Calculated properties

crystal, space group, system, functional, remark, result
Fm-3m CaF2(111) on Cmcm AgCuS(001), -, -, r²SCAN+rVV10 with HSE06 band edges, -, valence band offset of CaF2 with respect to AgCuS -4.75 eV; conduction band offset of CaF2 with respect to AgCuS 3.61 eV
Ta-Co-Ru compound Ta2CoRu5, "I4/mmm, No. 139", -, MACE-MPA-0 (machine-learned potential), -, volume per atom 14.5 Å^3/atom
Mn2GeS4, "Pnma, No. 62", "neutral S vacancy, Wyckoff 4c, x = 0.09, y = 0.25, z = 0.78, sulfur-rich", DFT-r2SCAN, -, formation energy before relaxation 2.51 eV; total moment difference (final − initial) 0.0 μB
ZnAlON, "Pca21, No. 29", -, DFT-r2SCAN, -, constant-volume specific heat capacity at 298 K 0.569 J/(g K)
cubic perovskite SrNbO3, -, Ir at infinite dilution, DFT-r2SCAN, it replaces O; with a chemical potential of -4.64 eV for the replaced atom, E_sol relative to the pure solute element 3.91 eV
titanium oxide Ti3O, "P312, No. 149", -, DFT-r2SCAN, -, upper limit of the phonon spectrum 494 1/cm; first moment of the normalized phonon density of states 292 1/cm; ΘD from the first moment of the phonon DOS 560 K; largest phonon band gap 65 1/cm; zero-point vibrational energy (ZPVE) 54.3 meV per atom; constant-volume specific heat capacity at 298 K 0.524 J/(g K)
Ta3Nb, Fm-3m, -, DFT-r2SCAN, -, unit cell dimension a 6.609 Å; density 14.63 g/cm³; mean nearest-neighbour (NN) spacing 2.862 Å
CuIn5Se4S4, "P-42m, No. 111", -, r²SCAN + spin-orbit coupling, "The undoped crystal's own electrons and holes change the coefficient by 10 μV/K or more up to 10¹⁹ per cm³ at 600 K and up to 10²⁰ at 900 K, and the second set's often at heavier doping and lower temperature too. Those values, of which some even have their sign reversed, hang on the gap, and on giving electrons and holes the same relaxation time. r2SCAN usually makes a gap too narrow. HSE06 gives these bands a gap of 1.34 eV; The holes are so heavy that they may hop rather than move in bands, which the calculation assumes", thermopower of the undoped material at 600 K assuming DOS-proportional scattering -411 uV/K; thermopower of the undoped material at 900 K assuming DOS-proportional scattering -248 uV/K